DFT results

[r2SCAN] Cr3Si-type Nb3Pt: electron occupation of the 4d subshell per niobium atom = 4.2, DOS-weighted average of E − E_F over occupied Nb 4d states = -2.40 eV, electron occupation of the 5d subshell per platinum atom = 8.7, DOS-weighted average of E − E_F over occupied Pt 5d states = -4.46 eV
[r2SCAN+rVV10] C13H9NO3 (P-1): energy separation between the two highest valence bands = 0.34 eV